First-principles data

DFT-HSE06 gives In [I4/mmm, tetragonal] (remark: from a calculation that gave no moduli) an elastic constant C11 of 48.3 GPa, an elastic constant C12 of 31.4 GPa, an elastic constant C13 of 41.0 GPa, an elastic constant C33 of 40.4 GPa, an elastic constant C44 of 5.9 GPa and an elastic constant C66 of 2.9 GPa. Experiment gives it a C11 of 45.1 GPa (tetragonal, In type), a C12 of 39.5 GPa (single crystal, 293 K), a C13 of 40.5 GPa (single crystal, 293 K), a C33 of 45.15 GPa (tetragonal, single crystal, 300 K, adiabatic), a C44 of 6.52 GPa (tetragonal, single crystal) and a C66 of 12.07 GPa (tetragonal, single crystal, 300 K, adiabatic).
r2SCAN+U gives Rb3SrCe2O6 [C2/m, monoclinic] a states at the Fermi level per eV per atom of its element (Sr 4d) of 0.016, a states at the Fermi level per eV per atom of its element (Ce 5d) of 0.006, a states at the Fermi level per eV per atom of its element (Ce 4f) of 4.31 and a states at the Fermi level per eV per atom of its element (O 2p) of 0.007.
DFT (LDA) predicts that CoPtSe4 [P2/m, monoclinic] ([010] axis strained by +3%, remaining dimensions unchanged) has a density of states within about 0.2 eV of the Fermi level of 0.349 states/eV per atom.
r2SCAN+rVV10 gives Y3InTe2 [Immm, orthorhombic] a formation energy of -1.27 eV per atom.
DFT-HSE06 predicts that HgMn5Br12 [C2/m] has a sizes of the largest moments within atomic spheres (Mn) of 4.58 μB.
DFT-PBEsol gives V10InGa [C2/m, monoclinic] ((100) plane strained biaxially by +1%) (remark: without LO-TO splitting) a highest zone-center phonon of 335 cm⁻¹.
LDA (VWN) gives Fe5CoGa2 [Pbam, orthorhombic] a magnetic moment of 1.63 μB per atom.
DFT-PBEsol predicts that Ba2Pt2RhAuB4 [C222, orthorhombic] (remark: without LO-TO splitting) has a highest zone-center phonon of 574 cm⁻¹.
HSE06 + SOC predicts that Ba2Sn [Pnma, orthorhombic] has a undoped Seebeck coefficient (300 K) of -70 μV/K, a undoped Seebeck coefficient (600 K) of -73 μV/K and a undoped Seebeck coefficient (900 K) of -108 μV/K.
DFT-r2SCAN gives MgY on amorphous HfSiO4 (remark: a learned potential made the glass) a work function of the parted electrode of 2.95 eV.
PET-MAD-S 1.6 (machine-learned potential) gives Ge6Se5Te [C2/m] (-3% uniaxial strain along [100]) a volume of 23.5 Å³ per atom.
DFT-PBEsol predicts that RhGe2 [Fm-3m, cubic] (remark: without LO-TO splitting) has a highest zone-center phonon of 187 cm⁻¹.
DFT-r2SCAN predicts that Hf3V2Ge3 [P63/mcm, hexagonal] has a magnetic moment of 0.00 μB per atom.
r2SCAN+rVV10 gives a Vac_Zn^{0} center in Mg2HgZn2Se5 [I-4m2, tetragonal] (zinc-rich environment) a formation energy of 3.57 eV.
DFT-r2SCAN predicts that Mn2Ge [P63/mmc, hexagonal] ((0001) plane strained biaxially by -1%) has a lowest optical phonon at the zone centre (negative if imaginary) of 124.9 cm⁻¹.
DFT-r2SCAN predicts that TaNb2W2 [I4/mmm] has a volume of 17.0 Å³ per atom.
r2SCAN+rVV10 predicts that YbBr2 [Pnnm, orthorhombic] has an electrons per atom (filled shells, Yb 5d) of 1.0, a band centre from the valence band top (filled shells, Yb 5d) of -5.69 eV, an electrons per atom (filled shells, Yb 4f) of 14, a band centre from the valence band top (filled shells, Yb 4f) of -0.11 eV, an electrons per atom (filled shells, Br 4p) of 5.3 and a band centre from the valence band top (filled shells, Br 4p) of -5.40 eV.
isotropic Eliashberg theory in PBEsol gives ZrNbC2 [P4/nmm] a superconducting temperature by isotropic Eliashberg theory of 10.2 K.
DFT-r2SCAN predicts that a random alloy of Cu2ZnSiSe2.5S1.5 [Pmn21] has a formation energy of -0.55 eV per atom.
DFT-r2SCAN gives TiTaCuAu [P4mm, tetragonal] a field gradient Vzz (Ti) of 1.49 ×10²¹ V/m², a field gradient's asymmetry (Ti) of 0.00, a quadrupole coupling size (Ti) of 8.92 MHz, a highest NQR line (Ti) of 1.91 MHz, a field gradient Vzz (Ta) of 8.69 ×10²¹ V/m² and a field gradient's asymmetry (Ta) of 0.00.
DFT-r2SCAN gives BaSrCu2S2F2 [P4mm, tetragonal] a powder d of 5.23 pm/V, a largest d with pump and harmonic polarised alike of 6.16 pm/V and a Miller ratio of 0.081 pm/V.
PBE0 gives O on N's site next to interstitial H in wurtzite AlN [P63mc] a binding energy (positive if they attract) (O_N(+1) + H_i(+1) → O_N–H_i(+2)) of -0.60 eV and a binding energy (positive if they attract) (O_N(+1) + H_i(-1) → O_N–H_i(0)) of 0.99 eV.
r2SCAN+rVV10 with HSE06 band edges gives the orthorhombic LaOS(111)/cubic GaAs(110) heterojunction a valence offset (film less substrate) of 0.576 eV and a conduction offset (film less substrate) of 1.78 eV.
r2SCAN+U predicts that YPu3O8 [R-3m, rhombohedral] has a permittivity at 633 nm (ε1) of 6.0 and a permittivity at 633 nm (ε2) of 1.6.
r2SCAN+rVV10 predicts that CuBe2GaTe4 [I-42m, tetragonal] has an electron effective mass of 0.37 electron masses.
r2SCAN+rVV10 gives K2ReCl5F [I4mm, tetragonal] a mean spins with what they induce (Re) of 3 μB.
DD-RSH-CAM gives ScO2 [C2/m, monoclinic] a calculated excess of the least direct gap over the band gap by DD-RSH-CAM of 0.15 eV.
DFT-r2SCAN gives Ba5Si2As [I4/mcm, tetragonal] a shear modulus of 16.9 GPa, a Young's modulus of 42.5 GPa, a Poisson ratio of 0.26, a density of 4.61 g/cm³, a hydrostatic bulk modulus of 28.5 GPa and a universal anisotropy index of 0.26.
DFT-r2SCAN gives Ti3Mn4Al [P4/mmm, tetragonal] a states at the Fermi level of 0.85 per eV per atom.
r2SCAN+D4 predicts that P4S10 [Cc] has a magnetic moment of 0.00 μB per atom.
r2SCAN+DMFT at 600 K with a fixed double counting gives L12 FePd3 (double counting: fixed, kelvin: 600) a magnetic ions' share of the states at the poorer edge of the gap by DMFT, taken as 0 if there is no gap or a wide band sets it of 0.00 %.
DFT-r2SCAN gives Li2CuUSe4 [P2/m, monoclinic] a nearest neighbours (Cu–Se) of 2.51 Å, a nearest neighbours (Li–Se) of 2.62 Å and a nearest neighbours (U–Se) of 2.69 Å.